K4ICl3 (Cmmm) / r2SCAN+rVV10 / unit cell volume: 535.5 Å³ / number of formula units Z: 2
BaRh (Pnma) / DFT (r2SCAN) / unit cell volume (Z = 4): 240.8 Å³
La2Ir4Sn3Sb (P-4m2) / DFT (r2SCAN) / unit cell volume: 219.3 Å³ / number of atoms in the cell: 10
Li2PbO2 (I4/mmm) / DFT (r2SCAN) / unit cell volume: 111.4 Å³ / number of atoms in the cell: 10
InMnO3 (P63/mmc) / PBE+U (remark: not the ground state) / unit cell volume (Z = 2): 122.5 Å³ / volume per atom: 12.25 Å³
PbCd2SeTe2 (Cm) / DFT (r2SCAN) / unit cell volume (24 atoms): 851.3 Å³
TiMnPtTl (F-43m) / PET-OMat-S (machine-learned potential) / unit cell volume (Z = 4): 271.8 Å³
KSrUTe3 (C2/m) / DFT-PBE / unit cell volume: 889.7 Å³ / number of atoms in the cell: 24
Cs2CuVSe4 (Fddd) / DFT (r2SCAN) / unit cell volume: 2095 Å³ / number of atoms in the cell: 64 / volume per atom: 32.73 Å³
FePt9In2 (P4/mmm) / DFT (r2SCAN) / unit cell volume (12 atoms): 188.2 Å³
ordered Ba0.5Sr2.5Pd2Cd2 (C2) / DFT (r2SCAN) / unit cell volume: 831.1 Å³ / number of atoms in the cell: 28 / volume per atom: 29.68 Å³
SrAg4In4 (P4/nbm) / DFT (r2SCAN) / unit cell volume (18 atoms): 443.0 Å³
Ti5In3 (Cmmm) / DFT-PBEsol / unit cell volume (Z = 2): 288.6 Å³
Ba2SrZr2SnO9 (P-3m1) / SevenNet-0 (machine-learned potential) / unit cell volume: 223.9 Å³ / number of formula units Z: 1
HgN3 (P21/c) / r2SCAN+D3(BJ) / unit cell volume (16 atoms): 258.0 Å³
Na2PdH2 (I4/mmm) / hybrid DFT (HSE06) / unit cell volume (Z = 2): 143.9 Å³ / volume per atom: 14.39 Å³
LiNiCoF6 (P4_2nm) / r2SCAN+U / unit cell volume: 191.3 Å³ / number of atoms in the cell: 18 / volume per atom: 10.63 Å³
In2Te (Cmcm) / DFT (r2SCAN) / unit cell volume: 369.1 Å³ / number of formula units Z: 4
AgF (Pm-3m) / vdW-DF-cx / unit cell volume: 25.88 Å³ / number of formula units Z: 1
RuNi3Rh3Al (R3m) / DFT-PBEsol / unit cell volume (hexagonal axes): 298.3 Å³ / number of atoms in the cell: 24 / volume per atom: 12.43 Å³
CaBiTaO5 (P2_1/c) / hybrid DFT (HSE06) / unit cell volume: 432.6 Å³ / number of atoms in the cell: 32 / volume per atom: 13.52 Å³
MgPdCuGa (F-43m) / HSE12s / unit cell volume (16 atoms): 235.1 Å³
PbSn3Te4 (Cmmm) / SG4 / unit cell volume (16 atoms): 500.1 Å³ / volume per atom: 31.26 Å³
Cs2PtF6 (P-3m1) / PET-MAD-S 1.6 (machine-learned potential) / unit cell volume: 168.2 Å³ / number of atoms in the cell: 9